First-principles data

At the r2SCAN+rVV10 level, P4/nmm WO3(001) on R-3m Bi2Te3(0001) shows a separation work of 0.21 J/m^2, a shortest interatomic distance across the interface of 3.07 Å and an interface dipole barrier of 1.02 eV.
According to r2SCAN+rVV10, δ-NbN(100) on a SrO(100) substrate (remark: this method failed a lab check: work of separation) has a separation work of 1.29 J/m^2.
At the r2SCAN+rVV10 level, TiRe(100) on a Mg(10-10) substrate shows a separation work of 3.56 J/m^2, a shortest interatomic distance across the interface of 2.77 Å and a contact potential difference Φ(film) − Φ(substrate) of 0.82 eV.
According to r2SCAN+rVV10, RuAl(100) on a Ni3P(110) substrate has a separation work of 4.65 J/m^2, a shortest interatomic distance across the interface of 2.27 Å and a contact potential difference Φ(film) − Φ(substrate) of -0.48 eV.
At the r2SCAN+rVV10 level, cubic GeTe(100) on an AlSb(110) substrate shows a separation work of 0.65 J/m^2, a shortest interatomic distance across the interface of 2.69 Å and an interface dipole barrier of -0.35 eV.
At the r2SCAN+rVV10 level, RuO2(100) on a HfSi(110) substrate shows a separation work of 4.05 J/m^2, a shortest interatomic distance across the interface of 1.75 Å and a contact potential difference Φ(film) − Φ(substrate) of 1.99 eV.
According to r2SCAN+rVV10, P63/mmc C(0001) on Fm-3m NdTe(100) has a separation work of 0.58 J/m^2, a shortest interatomic distance across the interface of 2.69 Å and a contact potential difference Φ(film) − Φ(substrate) of 1.34 eV.
At the r2SCAN+rVV10 level, P6/mmm LaGa2(0001) on Pna21 MgSiN2(010) (remark: this method failed a lab check: work of separation) shows a separation work of 2.00 J/m^2.
At the r2SCAN+rVV10 level, TiO2(110) [P42/mnm] on a Ba2ZnBi2(110) substrate shows a separation work of 0.865 J/m^2, a shortest interatomic distance across the interface of 2.56 Å and an interface dipole barrier of 2.39 eV.
At the r2SCAN+rVV10 level, Nb(110) on Mo2C(111) (ζ-Fe2N structure) (remark: this method failed its lab check) shows an ideal work of separation (W_sep) of 4.33 J/m^2, an interfacial work of adhesion (bounded above by 2γ of the metal) of 4.33 J/m^2 and a contact angle θ of 41 °.
According to r2SCAN+rVV10, Al(110) on a Gd2BiO2(101) substrate has a separation work of 1.16 J/m^2, a shortest interatomic distance across the interface of 1.79 Å and a contact potential difference Φ(film) − Φ(substrate) of 2.11 eV.
At the r2SCAN+rVV10 level, MgGeP2(110) on a CuGaSe2(110) substrate shows a separation work of 1.52 J/m^2, a shortest interatomic distance across the interface of 2.22 Å and an interface dipole potential step of -0.18 eV.